First-principles data

Calculations on Ni at infinite dilution in cubic Al3Ti with r²SCAN (remark: it replaces Al; with a chemical potential of -0.22 eV for the replaced atom) yield a heat of solution with respect to the pure elemental solute of -1.39 eV.